Calculated properties

hexagonal ordered AlTe0.5Se0.5 (No. 187) by ensemble Monte Carlo (on r2SCAN's valleys corrected by HSE06) => electron drift mobility in the field direction from Monte Carlo simulation 77 cm² V⁻¹ s⁻¹, mean electron energy ⟨E⟩ (F = 20 kV/cm) 0.040 eV, average electron velocity over the first 50 nm at 20 kV/cm 0.14 10⁷ cm/s, drift velocity of electrons in an electric field of 20 kV/cm 0.142 10⁷ cm/s
Zn3Be2S5 (I-4m2), bands: hse06, direction: fastest, kelvin: 300, field: 100, length: 50 by ensemble Monte Carlo (on r2SCAN's valleys corrected by HSE06) => electron drift mobility in the field direction from Monte Carlo simulation 210 cm² V⁻¹ s⁻¹
stannite Cu2ZnGeS4 (No. 121), bands: hse06, direction: fastest, kelvin: 300, field: 100, length: 50, height: 0.67 by ensemble Monte Carlo (on r2SCAN's valleys corrected by HSE06, with an input set by hand) (remark: with an input chosen by hand) => electron drift mobility in the field direction from Monte Carlo simulation 830 cm² V⁻¹ s⁻¹
AsP (P3m1), bands: hse06, direction: fastest, kelvin: 300, field: 100, length: 50, screening: 0.019 by ensemble Monte Carlo (on r2SCAN's valleys corrected by HSE06, with an input set by hand) (remark: with an input chosen by hand, with couplings borrowed from higher states) => electron drift mobility in the field direction from Monte Carlo simulation 510 cm² V⁻¹ s⁻¹